DFT results

[DFT-r2SCAN] NiAs-type scandium monotelluride [P6_3/mmc]: unit-cell volume = 103.2 Å³, number of atoms in the cell = 4
[SevenNet-0 (machine-learned potential)] B3 silver monochloride: unit-cell volume (8 atoms) = 222.7 Å³
[PET-OMAD-S (machine-learned potential)] Sc2Ni2O7 (scandium nickel oxide) [Fd-3m]: unit-cell volume (88 atoms) = 837.1 Å³
[PET-OMat-S (machine-learned potential)] TlCu3Se2 [C2/m]: unit-cell volume = 479.5 Å³, number of formula units Z = 4